Calculated properties

SevenNet-l3i5 (machine-learned potential) predicts that Sn4HgSeTe4 (space group I4mm) has an average volume per atom of 31.5 A^3/atom. r2SCAN+rVV10 gives Tl2Pu2TiS6 (space group C2/m) an average volume per atom of 26.3 A^3/atom.